Formula, Space group, Case, Functional, Remark, Lattice thermal conductivity within one 100 nm grain (a) [W/(m K)], Lattice thermal conductivity within one 100 nm grain (b) [W/(m K)], Lattice thermal conductivity within one 100 nm grain (c) [W/(m K)]
Ba3FeS5, Pnma, at 300 K, r²SCAN+rVV10, "metallic, and in good metals electrons carry most of the heat; the lattice part leaves out scattering by electrons, so may be too high", 0.50, 0.66, 0.47
MnCr2TeO8, Cmmm, absolute temperature 300 K, r²SCAN+U, -, 17, 14, 25